Calculated properties

r2SCAN+D3(BJ) predicts that TiSb2O6F2 in P-3m1, No. 164 has a unit cell volume of 149.3 Å³, a number of atoms in the cell of 11 and a volume per atom of 13.58 Å³. r2SCAN predicts that LiYPdSi in F-43m, No. 216 has a unit cell volume of 266.1 Å³ and a number of formula units Z of 4. r2SCAN+rVV10 predicts that NaBa2Ta3O9 in P-3m1 has a unit cell volume of 197.4 Å³ and a number of formula units Z of 1. PET-OMat-S (machine-learned potential) gives Ta4Nb5 in P-3m1, No. 164 a unit cell volume of 164.5 Å³ and a number of formula units Z of 1. r2SCAN+D3(BJ) gives Ge2SSe3 in Pmn2_1, No. 31 a unit cell volume of 265.5 Å³ and a number of formula units Z of 2. PBEsol predicts that In3Ga2As3Sb2 in R3m, No. 160 has a unit cell volume (hexagonal axes) of 853.6 Å³ and a number of formula units Z of 3. r2SCAN gives Ba2Sr2BeO5 in Cmcm, No. 63 a unit cell volume of 683.6 Å³ and a number of atoms in the cell of 40. PBEsol predicts that YRh2GaBC in Fmm2, No. 42 has a unit cell volume of 342.7 Å³ and a number of formula units Z of 4. PBE predicts that Y3Zr2Si3 in P6_3/mcm, No. 193 has a unit cell volume of 354.4 Å³ and a number of formula units Z of 2. MACE-MPA-0 (machine-learned potential) predicts that KBiZrTiO6 in Cm, No. 8 has a unit cell volume of 355.7 Å³, a number of formula units Z of 2 and a volume per atom of 17.78 Å³. r2SCAN predicts that RbNa4CuO2Se in P4/mmm, No. 123 has a unit cell volume of 196.1 Å³, a number of formula units Z of 1 and a volume per atom of 21.79 Å³. WC gives In2Ga2P3As in Amm2, No. 38 a unit cell volume of 375.9 Å³ and a number of formula units Z of 2. rev-vdW-DF2 predicts that Sc4S3Te3 in Cm, No. 8 has a unit cell volume (20 atoms) of 502.7 Å³. r2SCAN gives KAuTe in P6_3/mmc, No. 194 a unit cell volume of 188.2 Å³ and a number of atoms in the cell of 6. r2SCAN+rVV10 gives ZnFeAl2Te6 in P2, No. 3 a unit cell volume (Z = 8) of 2310 Å³. r2SCAN gives V2B in Cmcm a unit cell volume of 125.6 Å³ and a number of formula units Z of 4.